Calculated properties

Formula  Symmetry  Method  Reflectance (450 nm) [%]  Reflectance (550 nm) [%]  Reflectance (633 nm) [%]  Reflectance (650 nm) [%]
Ni6Zn5Ge  Immm, #71  DFT (r2SCAN)  41  54  62  62